DFT results

Task: estimate the DFT-r2SCAN result for Cu3Mn2O3F3 (space group P1).
Answer: volume of the conventional unit cell (11 atoms) 132.2 Å³

Task: estimate the DFT-PBEsol result for YAlCO (space group R-3m).
Answer: volume of the conventional unit cell (hexagonal axes, 24 atoms) 316.3 Å³ and volume per atom 13.18 Å³

Q: What does DFT-r2SCAN give for Cu2Co2PtNi (space group P4/mmm)?
A: The volume of the conventional unit cell is 71.55 Å³ and the number of formula units Z is 1.

Q: What does DFT-r2SCAN give for Ca4AsCl5 (space group C2/m)?
A: The volume of the conventional unit cell (20 atoms) is 562.8 Å³ and the volume per atom is 28.14 Å³.

Task: estimate the DFT-PBEsol result for SrPb2Te2Se (space group Immm).
Answer: volume of the conventional unit cell 391.0 Å³ and number of atoms in the cell 12

Task: estimate the BLYP result for YBi2 (space group Cmcm).
Answer: volume of the conventional unit cell (Z = 4) 391.6 Å³

Q: What does rVV10 give for GdAg2 (space group I4/mmm)?
A: The volume of the conventional unit cell (6 atoms) is 135.7 Å³.

Q: What does WC give for fluorite-type platinum dialuminide?
A: The volume of the conventional unit cell (12 atoms) is 205.6 Å³ and the volume per atom is 17.13 Å³.

Task: estimate the r2SCAN+D4 result for zinc iodate (space group P21).
Answer: volume of the conventional unit cell (Z = 2) 260.1 Å³ and volume per atom 14.45 Å³

Q: What does DFT-r2SCAN give for IrPd3In4 (space group P4/mmm)?
A: The volume of the conventional unit cell is 138.0 Å³ and the number of formula units Z is 1.

Task: estimate the LAK result for zinc-blende BP (space group F-43m).
Answer: volume of the conventional unit cell (Z = 4) 94.48 Å³ and volume per atom 11.81 Å³

Task: estimate the PBE+U result for NaLi2Mn6O12 (space group P-3).
Answer: volume of the conventional unit cell (Z = 1) 211.9 Å³ and volume per atom 10.09 Å³

Q: What does DFT-r2SCAN give for Ba2CuO2I (space group P21/m)?
A: The volume of the conventional unit cell is 684.7 Å³ and the number of atoms in the cell is 24.

Task: estimate the PET-OMat-S (machine-learned potential) result for AgAu3In8 (space group P422).
Answer: volume of the conventional unit cell (Z = 1) 280.6 Å³

Task: estimate the optPBE-vdW result for Be2ZnCdTe4 (space group Pm).
Answer: volume of the conventional unit cell 221.5 Å³, number of formula units Z 1 and volume per atom 27.69 Å³

Task: estimate the HISS result for LiNiAl2 (space group Fm-3m).
Answer: volume of the conventional unit cell 196.9 Å³ and number of formula units Z 4

Q: What does DFT-r2SCAN give for Mg4ZnO5 (space group I4/m)?
A: The volume of the conventional unit cell (20 atoms) is 187.6 Å³.

Task: estimate the DFT-PBEsol result for Cs2HfCl6 (space group Fm-3m).
Answer: volume of the conventional unit cell 1103 Å³ and number of formula units Z 4

Task: estimate the r2SCAN+D3(BJ) result for HfTeHBr (space group Cm).
Answer: volume of the conventional unit cell 166.2 Å³ and number of atoms in the cell 8

Q: What does r2SCAN+D4 give for silver hydrogen fluoride (space group R-3m)?
A: The volume of the conventional unit cell (hexagonal axes, Z = 3) is 164.6 Å³ and the volume per atom is 13.72 Å³.

Q: What does DFT-HSE06 give for AgCuAl2S4 (space group I-42m)?
A: The volume of the conventional unit cell is 319.0 Å³ and the number of formula units Z is 2.

Task: estimate the DFT-PBEsol result for Rb3WO4F (space group I4/mcm).
Answer: volume of the conventional unit cell 717.5 Å³ and number of atoms in the cell 36

Task: estimate the DFT-PBEsol result for InGa4P3As2 (space group R3m).
Answer: volume of the conventional unit cell (hexagonal axes) 664.0 Å³ and number of formula units Z 3

Task: estimate the SevenNet-l3i5 (machine-learned potential) result for Al4Pt2GaGe (space group P-6m2).
Answer: volume of the conventional unit cell (8 atoms) 133.5 Å³